We ran DFT (r2SCAN) on MgCd2Se3 [Cc] and found that its volume is 27.9 Å³ per atom.
When Hf5Rh4Pd [P4/mmm] is calculated with DFT (r2SCAN), the electrons per atom (filled shells, Hf 5d) is 2.9, the band centre from the Fermi level (filled shells, Hf 5d) is -3.18 eV, the electrons per atom (filled shells, Rh 4d) is 8.3, the band centre from the Fermi level (filled shells, Rh 4d) is -3.43 eV, the electrons per atom (filled shells, Pd 4d) is 9.2 and the band centre from the Fermi level (filled shells, Pd 4d) is -4.02 eV.
When Zr4FeIr [I422] is calculated with DFT (r2SCAN) (remark: metallic, and in good metals electrons carry most of the heat), the bulk over shear modulus is 3.65, the longitudinal sound speed is 4.49 km/s, the transverse sound speed is 2.01 km/s, the mean sound speed is 2.27 km/s, the Debye temperature is 250 K and the minimum lattice thermal conductivity is 0.65 W/(m K).
When PdAu2Zn [P4/mmm] is calculated with DFT (r2SCAN) (remark: metallic, and in good metals electrons carry most of the heat), the bulk over shear modulus is 3.07, the longitudinal sound speed is 3.90 km/s, the transverse sound speed is 1.86 km/s, the mean sound speed is 2.09 km/s, the Debye temperature is 248 K and the minimum lattice thermal conductivity is 0.67 W/(m K).